Task: estimate the r²SCAN result for LaNiIr (C2/m, No. 12).
Answer: real part of the dielectric function at 633 nm 4.1 and imaginary relative permittivity (2nk) at 633 nm 26

Q: What does r²SCAN give for Ca4Ag3In (Pmm2, No. 25)?
A: The density of states at the Fermi level is 0.66 per eV per atom.

Task: estimate the r2SCAN + SOC result for mobile holes (h⁺) in Sr5Ta4O15 (P-3m1, No. 164).
Answer: Seebeck coefficient at 600 K and a carrier concentration of 1e+18 cm⁻³ 685 μV K⁻¹, Seebeck coefficient at 600 K and a carrier concentration of 1e+19 cm⁻³ 488 μV K⁻¹, Seebeck coefficient at 600 K and a carrier concentration of 1e+20 cm⁻³ 294 μV K⁻¹ and Seebeck coefficient at 600 K and a carrier concentration of 1e+21 cm⁻³ 142 μV K⁻¹

Q: What does r2SCAN+rVV10 give for PdIr3Se8 (C2/m, No. 12)?
A: The interband ε_2 at 3 eV is 12 and the interband ε_2 at 5 eV is 6.6.

Task: estimate the r2SCAN+rVV10 result for C4HN7O3 (P21/c).
Answer: mean Bader effective charge Q_B of C 0.89 e, mean Bader effective charge Q_B of H 0.65 e, mean Bader effective charge Q_B of O -0.50 e and mean Bader effective charge Q_B of N -0.39 e

Task: estimate the r²SCAN result for TiPdSi (Pnma, No. 62).
Answer: bulk modulus B 178 GPa

Q: What does r2SCAN+U+rVV10 give for InCrSbF6 (P1, No. 1)?
A: The magnitude of the Cr quadrupole coupling constant is 4.20 MHz, the max. NQR freq. (Cr) is 2.28 MHz, the V_zz(Sb) is -31.5 ×10²¹ V/m², the Sb quadrupolar asymmetry parameter η_Q is 0.28, the magnitude of the Sb quadrupole coupling constant is 414 MHz and the max. NQR freq. (Sb) is 122 MHz.

Q: What does r²SCAN give for LaRhGe2Si (I4mm, No. 107)?
A: The avg. Bader vol. (La) is 21.2 Å3, the avg. Bader vol. (Rh) is 20.5 Å3, the avg. Bader vol. (Ge) is 18.1 Å3 and the avg. Bader vol. (Si) is 18.1 Å3.

Q: What does r²SCAN give for a (11-26)-oriented Dy2MgTiO6 surface (R3m, No. 160)?
A: The γ_surf is 0.85 J/m^2.

Q: What does r²SCAN give for La3Y2Ge3 (P63/mcm)?
A: The spontaneous magnetization is 0.13 T and the spin polarization at the Fermi level is 16 %.

Q: What does r2SCAN+rVV10 give for cesium tetrabromothallate (P212121, No. 19)?
A: The one-dimensional rms displacement of Cs atoms at 0 K is 0.056 Å, the one-dimensional rms displacement of Tl atoms at 0 K is 0.045 Å and the one-dimensional rms displacement of Br atoms at 0 K is 0.059 Å.

Task: estimate the r2SCAN shifted to the HSE06 gap result for CsPaTeO6 (Imma, No. 74).
Answer: direct absorption onset at α = 1 μm⁻¹ 4.56 eV, computed onset energy in excess of the band gap E_g 0.56 eV, direct absorption onset at α = 10 μm⁻¹ 5.29 eV, α at 589 nm (direct transitions only) 0.00 per μm and ideal solar cell efficiency for a 0.5 μm thick absorber with direct absorption only 0.0 %

Task: estimate the r2SCAN+rVV10 result for CoNiGeAs (Pmn21).
Answer: maximum magnetic moment on an individual atom 0.62 μB, spontaneous magnetization 0.14 T, spin polarization ratio at the Fermi energy (absolute value) 45 % and E(lowest non-FM order) − E(FM) 12 meV per magnetic atom

Task: estimate the r²SCAN result for CaYO(BO3) (Pnma).
Answer: r.m.s. amplitude of vibration of calcium parallel to the a axis at 298 K 0.075 Å, √⟨u_b²⟩ of Ca at 298 K 0.081 Å, 298 K rms displacement ⟨u_c²⟩^(1/2) of calcium atoms 0.084 Å, r.m.s. amplitude of vibration of yttrium parallel to the a axis at 298 K 0.067 Å, √⟨u_b²⟩ of Y at 298 K 0.065 Å and 298 K rms displacement ⟨u_c²⟩^(1/2) of yttrium atoms 0.071 Å

Q: What does r2SCAN+rVV10 with HSE06 band edges give for trigonal calcium iodide (0001) covered by rhombohedral HgIn(11-20) (remark: this method failed a lab check: a barrier's change between two metals on one substrate)?
A: The E_c − E_F at the interface is 1.16 eV and the E_F − E_v at the interface is 3.12 eV.

Task: estimate the PET-OMat-S (machine-learned potential) result for a silver dopant on a calcium site in BaCa2MgSi2O8 (P-3, No. 147) (1 of 6 replaced).
Answer: energy of substitution 6.38 eV